Computed values

CuGaTeS (I2_12_12_1), evaluated at temperature T = 600 K / r2SCAN / lattice thermal conductivity 2.5 W/(m K) / isotopically pure lattice thermal conductivity 2.5 W/(m K) / lattice thermal conductivity in 100 nm grains 1.6 W/(m K) / lattice thermal diffusivity 1.4 mm²/s / isochoric heat capacity 1.79 MJ/(m³ K) / heat capacity weighted anharmonic linewidth percent of frequency 7.3
potassium niobium sulfide (KNbS2) (P6_3/mmc), missing Nb atom, at the allowed chemical potentials that minimize its formation energy / r²SCAN with HSE06 band edges (remark: further charges may be stable) / formation energy with Fermi level in mid gap 3.96 eV
europium vanadium oxide (EuV2O6) (C2/m) / r2SCAN / magnetisation 0.62 T / spin polarisation at Fermi level 100 %
calcium rhodium iridium silicide (Ca2RhIr3Si4) (P-4m2) / r2SCAN / reflectance (450 nm) 49 % / reflectance (550 nm) 56 % / reflectance (633 nm) 58 % / reflectance (650 nm) 59 %
TeSe2 (C2), at 300 K / r²SCAN+rVV10 / median speed (heat carriers along the best direction) 1.6 km/s / median lifetime (heat carriers along the best direction) 9.8 ps
nickel germanide (Ni7Ge) (Fm-3m) / PBEsol / electron phonon coupling lambda (carriers by spin, minority) 0.34 / transport electron phonon coupling (carriers by spin, minority) 0.37
zinc hafnium nitride (ZnHfN2) (I-42d), n-type carriers / HSE06 with spin–orbit coupling / highest power factor over relaxation time (300 K) 3.2 ×10¹⁰ W/(m K² s) / highest power factor over relaxation time (600 K) 11 ×10¹⁰ W/(m K² s) / highest power factor over relaxation time (900 K) 22 ×10¹⁰ W/(m K² s)
barium indium aluminum oxide (Ba2InAlO5) (P6_3/mmc), p-type conduction / r²SCAN with spin–orbit coupling / highest power factor over relaxation time (300 K) 18 ×10¹⁰ W/(m K² s) / highest power factor over relaxation time (600 K) 31 ×10¹⁰ W/(m K² s) / highest power factor over relaxation time (900 K) 35 ×10¹⁰ W/(m K² s)